Simulation summary

When KSbCl6 (C2/c) is calculated with r²SCAN+rVV10, the per-atom electron population of the occupied K(3p) states is 6.0, the occupied K 3p band center relative to the valence band maximum is -11.07 eV, the per-atom electron population of the occupied Sb(5s) states is 1.3, the occupied Sb 5s band center relative to the valence band maximum is -9.91 eV, the per-atom electron population of the occupied Sb(5p) states is 2.2 and the per-atom electron population of the occupied Cl(3p) states is 5.4.
We ran r2SCAN meta-GGA on YbIn2 (P63/mmc) and found that its per-atom electron population of the occupied In(5p) states is 2.1 and its normalized first moment of the occupied In 5p projected density of states about EF is -2.86 eV.
We ran r2SCAN meta-GGA on Sc3Te2 (Pnma) and found that its per-atom electron population of the occupied Sc(3d) states is 2.1, its normalized first moment of the occupied Sc 3d projected density of states about EF is -1.75 eV, its per-atom electron population of the occupied Te(5s) states is 1.7, its normalized first moment of the occupied Te 5s projected density of states about EF is -12.75 eV, its per-atom electron population of the occupied Te(5p) states is 4.5 and its normalized first moment of the occupied Te 5p projected density of states about EF is -4.49 eV.
We ran r2SCAN meta-GGA on Ca2Pd4GaSn3 (P-4m2) and found that its per-atom electron population of the occupied Sn(5s) states is 1.5, its normalized first moment of the occupied Sn 5s projected density of states about EF is -7.68 eV, its per-atom electron population of the occupied Sn(5p) states is 3.0 and its normalized first moment of the occupied Sn 5p projected density of states about EF is -2.89 eV.
When Tl2VBr4F2 (I4/mmm) is calculated with r²SCAN+U+rVV10, the per-atom electron population of the occupied Br(4p) states is 5.3, the occupied Br 4p band center relative to the valence band maximum is -1.96 eV, the per-atom electron population of the occupied F(2p) states is 5.5 and the occupied F 2p band center relative to the valence band maximum is -4.95 eV.
When C18H22CoN4O16 (P-1) is calculated with r²SCAN+rVV10, the per-atom electron population of the occupied C(2p) states is 2.5, the occupied C 2p band center relative to the valence band maximum is -6.41 eV, the per-atom electron population of the occupied O(2p) states is 4.5 and the occupied O 2p band center relative to the valence band maximum is -5.12 eV.
When BaCaMgSbAs (Cmc21) is calculated with r²SCAN+rVV10, the per-atom electron population of the occupied Ba(5p) states is 6.0, the occupied Ba 5p band center relative to the valence band maximum is -13.51 eV, the per-atom electron population of the occupied Sb(5s) states is 1.8, the occupied Sb 5s band center relative to the valence band maximum is -8.51 eV, the per-atom electron population of the occupied Sb(5p) states is 5.0 and the occupied Sb 5p band center relative to the valence band maximum is -1.54 eV.
When Sr2CuZnGa2 (Ibam) is calculated with r2SCAN meta-GGA, the per-atom electron population of the occupied Cu(3d) states is 9.7, the normalized first moment of the occupied Cu 3d projected density of states about EF is -3.03 eV, the per-atom electron population of the occupied Zn(3d) states is 10, the normalized first moment of the occupied Zn 3d projected density of states about EF is -7.40 eV, the per-atom electron population of the occupied Ga(4s) states is 1.6 and the normalized first moment of the occupied Ga 4s projected density of states about EF is -6.07 eV.
When Ba2Fe2As2N (C2/m) is calculated with r2SCAN meta-GGA, the per-atom electron population of the occupied Ba(5p) states is 6.0, the occupied Ba 5p band center relative to the valence band maximum is -13.27 eV, the per-atom electron population of the occupied Fe(3d) states is 6.5, the occupied Fe 3d band center relative to the valence band maximum is -2.99 eV, the per-atom electron population of the occupied As(4s) states is 1.8 and the occupied As 4s band center relative to the valence band maximum is -10.50 eV.
We ran r2SCAN meta-GGA on Na2GeOsO6 (P1) and found that its per-atom electron population of the occupied O(2p) states is 4.9 and its occupied O 2p band center relative to the valence band maximum is -3.77 eV.
We ran r2SCAN meta-GGA on Li2Pb3US6 (C2/m) and found that its per-atom electron population of the occupied S(3p) states is 4.7 and its occupied S 3p band center relative to the valence band maximum is -2.82 eV.
We ran r2SCAN meta-GGA on TiVNi (P4/nmm) and found that its per-atom electron population of the occupied Ti(3d) states is 3.0, its normalized first moment of the occupied Ti 3d projected density of states about EF is -1.83 eV, its per-atom electron population of the occupied V(3d) states is 4.0, its normalized first moment of the occupied V 3d projected density of states about EF is -1.42 eV, its per-atom electron population of the occupied Ni(3d) states is 8.8 and its normalized first moment of the occupied Ni 3d projected density of states about EF is -2.04 eV.
When lutetium oxychloride (R-3m) is calculated with r²SCAN+rVV10, the per-atom electron population of the occupied Cl(3p) states is 5.4 and the occupied Cl 3p band center relative to the valence band maximum is -1.68 eV.
We ran r2SCAN meta-GGA on MoRuP (Pnma) and found that its per-atom electron population of the occupied Mo(4d) states is 5.3, its normalized first moment of the occupied Mo 4d projected density of states about EF is -2.82 eV, its per-atom electron population of the occupied Ru(4d) states is 7.2, its normalized first moment of the occupied Ru 4d projected density of states about EF is -3.27 eV, its per-atom electron population of the occupied P(3p) states is 3.4 and its normalized first moment of the occupied P 3p projected density of states about EF is -5.67 eV.
We ran r2SCAN meta-GGA on MoSi (Cmcm) and found that its per-atom electron population of the occupied Mo(4d) states is 5.6, its normalized first moment of the occupied Mo 4d projected density of states about EF is -2.58 eV, its per-atom electron population of the occupied Si(3p) states is 2.6 and its normalized first moment of the occupied Si 3p projected density of states about EF is -4.28 eV.
We ran r2SCAN meta-GGA on Ca3AgGe3 (Cmcm) and found that its per-atom electron population of the occupied Ag(4d) states is 9.8, its normalized first moment of the occupied Ag 4d projected density of states about EF is -5.04 eV, its per-atom electron population of the occupied Ge(4s) states is 1.6, its normalized first moment of the occupied Ge 4s projected density of states about EF is -8.19 eV, its per-atom electron population of the occupied Ge(4p) states is 3.7 and its normalized first moment of the occupied Ge 4p projected density of states about EF is -2.11 eV.